r2SCAN run on Hf2N in Pnnm finished: frequency of the lowest Γ-point optical mode (negative values denote imaginary frequencies) = 69.36 cm⁻¹